formula, space group, theory, result
Ba₂MgGa₂As₄, "C2/m, #12", r²SCAN+rVV10, absolute value of the nuclear quadrupole coupling constant of magnesium 13.3 MHz; highest ν_NQR(Mg) 3.98 MHz; gallium electric field gradient (Vzz) -5.30 ×10²¹ V/m²; asymmetry parameter η of the Ga EFG tensor 0.79; absolute value of the nuclear quadrupole coupling constant of gallium 21.9 MHz; highest ν_NQR(Ga) 12.0 MHz
Cs₂MgMnH₆, "P-3m1, #164", DFT-r2SCAN, absolute value of the nuclear quadrupole coupling constant of magnesium 20.6 MHz; highest ν_NQR(Mg) 6.16 MHz; manganese electric field gradient (Vzz) -7.19 ×10²¹ V/m²; asymmetry parameter η of the Mn EFG tensor 0.42; absolute value of the nuclear quadrupole coupling constant of manganese 57.4 MHz; highest ν_NQR(Mn) 16.7 MHz
usovite-type Ba₂CaMnV₂F₁₄, -, r²SCAN+U, absolute value of the nuclear quadrupole coupling constant of calcium 3.14 MHz; highest ν_NQR(Ca) 0.613 MHz; manganese electric field gradient (Vzz) 5.75 ×10²¹ V/m²; asymmetry parameter η of the Mn EFG tensor 0.73; absolute value of the nuclear quadrupole coupling constant of manganese 45.9 MHz; highest ν_NQR(Mn) 12.7 MHz
Cs₂Hg₃I₈·H₂O, "Cm, #8", r²SCAN+rVV10, absolute value of the nuclear quadrupole coupling constant of oxygen 9.38 MHz; highest ν_NQR(O) 2.56 MHz
BaRu₂Si₂, "I4/mmm, #139", DFT-r2SCAN, absolute value of the nuclear quadrupole coupling constant of ruthenium 99.3 MHz; highest ν_NQR(Ru) 29.8 MHz; silicon electric field gradient (Vzz) 4.32 ×10²¹ V/m²; asymmetry parameter η of the Si EFG tensor 0.00
FrPaB₂O₆, "Pmn2₁, #31", DFT-r2SCAN, absolute value of the nuclear quadrupole coupling constant of boron 2.99 MHz; highest ν_NQR(B) 1.51 MHz
Sr₂GaAsTe₅, "Cmc2₁, #36", r²SCAN+rVV10, absolute value of the nuclear quadrupole coupling constant of arsenic 46.0 MHz; highest ν_NQR(As) 23.4 MHz
GdVF6, Fm-3m, r²SCAN+U, absolute value of the nuclear quadrupole coupling constant of vanadium 10.7 MHz; highest ν_NQR(V) 2.29 MHz; fluorine electric field gradient (Vzz) 7.57 ×10²¹ V/m²; asymmetry parameter η of the F EFG tensor 0.23
MgHf3Zr2N6, C2/m, DFT-r2SCAN, absolute value of the nuclear quadrupole coupling constant of zirconium 2.60 MHz; highest ν_NQR(Zr) 0.778 MHz
Y₂CrNiSi₂C, "Cm, #8", DFT-r2SCAN, absolute value of the nuclear quadrupole coupling constant of nickel 6.10 MHz; highest ν_NQR(Ni) 3.05 MHz; carbon electric field gradient (Vzz) -2.44 ×10²¹ V/m²; asymmetry parameter η of the C EFG tensor 0.42
BaNi, "R-3m, #166", r²SCAN+rVV10, absolute value of the nuclear quadrupole coupling constant of nickel 0.913 MHz; highest ν_NQR(Ni) 0.457 MHz
Zr2Fe15Al2, R-3m, DFT-r2SCAN, absolute value of the nuclear quadrupole coupling constant of aluminum 3.48 MHz; highest ν_NQR(Al) 1.04 MHz
La₂AlSn₂, "Immm, #71", DFT-r2SCAN, absolute value of the nuclear quadrupole coupling constant of aluminum 7.03 MHz; highest ν_NQR(Al) 2.01 MHz; tin electric field gradient (Vzz) -19.9 ×10²¹ V/m²; asymmetry parameter η of the Sn EFG tensor 0.93
Na₈OI₃Br₃, "R-3m, #166", r²SCAN+rVV10, absolute value of the nuclear quadrupole coupling constant of iodine 161 MHz; highest ν_NQR(I) 47.0 MHz; bromine electric field gradient (Vzz) 4.44 ×10²¹ V/m²; asymmetry parameter η of the Br EFG tensor 0.64; absolute value of the nuclear quadrupole coupling constant of bromine 33.2 MHz; highest ν_NQR(Br) 17.7 MHz
La2MgZn4Ga3, P-4m2, DFT-r2SCAN, absolute value of the nuclear quadrupole coupling constant of magnesium 5.61 MHz; highest ν_NQR(Mg) 1.68 MHz
SrCr(PO4)2, P-1, r²SCAN+U, absolute value of the nuclear quadrupole coupling constant of chromium 25.0 MHz; highest ν_NQR(Cr) 12.8 MHz
Y₄ScIn₂, "R-3m, #166", DFT-r2SCAN, absolute value of the nuclear quadrupole coupling constant of indium 10.0 MHz; highest ν_NQR(In) 1.67 MHz
Sc4MgCuGa2, R-3m, DFT-r2SCAN, absolute value of the nuclear quadrupole coupling constant of copper 10.5 MHz; highest ν_NQR(Cu) 5.24 MHz; gallium electric field gradient (Vzz) 0.42 ×10²¹ V/m²; asymmetry parameter η of the Ga EFG tensor 0.00; absolute value of the nuclear quadrupole coupling constant of gallium 1.73 MHz; highest ν_NQR(Ga) 0.864 MHz
C₁₁H₁₀F₃IN₂O₃S, "P-1, #2", r²SCAN+rVV10, absolute value of the nuclear quadrupole coupling constant of iodine 3010 MHz; highest ν_NQR(I) 903 MHz
C2H7N4SBr, P-1, r²SCAN+rVV10, absolute value of the nuclear quadrupole coupling constant of bromine 44.2 MHz; highest ν_NQR(Br) 22.3 MHz
Sc₁₄ZrAl, "Amm2, #38", DFT-r2SCAN, absolute value of the nuclear quadrupole coupling constant of aluminum 8.63 MHz; highest ν_NQR(Al) 2.55 MHz
Sr3CaI8, R-3m, r²SCAN+rVV10, absolute value of the nuclear quadrupole coupling constant of calcium 0.255 MHz; highest ν_NQR(Ca) 0.055 MHz
Sr₂BiO₄, "Pbam, #55", DFT-r2SCAN, absolute value of the nuclear quadrupole coupling constant of bismuth 268 MHz; highest ν_NQR(Bi) 42.4 MHz
HfCu₄Zn₈, "I4/mmm, #139", DFT-r2SCAN, absolute value of the nuclear quadrupole coupling constant of copper 9.33 MHz; highest ν_NQR(Cu) 5.38 MHz
K2Cr2GeSe6, C2/m, r²SCAN+rVV10, absolute value of the nuclear quadrupole coupling constant of chromium 1.39 MHz; highest ν_NQR(Cr) 0.796 MHz; germanium electric field gradient (Vzz) -1.58 ×10²¹ V/m²; asymmetry parameter η of the Ge EFG tensor 0.12; absolute value of the nuclear quadrupole coupling constant of germanium 7.49 MHz; highest ν_NQR(Ge) 1.25 MHz
KZnMnBr₅, "C2/c, #15", r²SCAN+U+rVV10, absolute value of the nuclear quadrupole coupling constant of zinc 3.37 MHz; highest ν_NQR(Zn) 0.974 MHz; manganese electric field gradient (Vzz) -3.85 ×10²¹ V/m²; asymmetry parameter η of the Mn EFG tensor 0.46; absolute value of the nuclear quadrupole coupling constant of manganese 30.7 MHz; highest ν_NQR(Mn) 8.87 MHz
Ba(BrO₃)₂, "C2/c, #15", DFT-r2SCAN, absolute value of the nuclear quadrupole coupling constant of bromine 343 MHz; highest ν_NQR(Br) 172 MHz
Mo₃NiPtN, "P2₁3, #198", DFT-r2SCAN, absolute value of the nuclear quadrupole coupling constant of nickel 4.08 MHz; highest ν_NQR(Ni) 2.04 MHz; nitrogen electric field gradient (Vzz) 0.33 ×10²¹ V/m²; asymmetry parameter η of the N EFG tensor 0.00; absolute value of the nuclear quadrupole coupling constant of nitrogen 0.164 MHz; highest ν_NQR(N) 0.123 MHz
Zr₄MnNiAs₂, "Pm, #6", DFT-r2SCAN, absolute value of the nuclear quadrupole coupling constant of nickel 11.2 MHz; highest ν_NQR(Ni) 6.09 MHz
Sc₂Au₄ZnSn, "R-3m, #166", DFT-r2SCAN, absolute value of the nuclear quadrupole coupling constant of zinc 4.02 MHz; highest ν_NQR(Zn) 1.21 MHz; tin electric field gradient (Vzz) 2.44 ×10²¹ V/m²; asymmetry parameter η of the Sn EFG tensor 0.00
Li₄InSbO₆, "C2, #5", DFT-r2SCAN, absolute value of the nuclear quadrupole coupling constant of antimony 18.9 MHz; highest ν_NQR(Sb) 5.12 MHz
SrLa₂Cu₂O₆, "I4/mmm, #139", r²SCAN+U, absolute value of the nuclear quadrupole coupling constant of lanthanum 94.1 MHz; highest ν_NQR(La) 20.2 MHz; copper electric field gradient (Vzz) -9.40 ×10²¹ V/m²; asymmetry parameter η of the Cu EFG tensor 0.00; absolute value of the nuclear quadrupole coupling constant of copper 50.0 MHz; highest ν_NQR(Cu) 25.0 MHz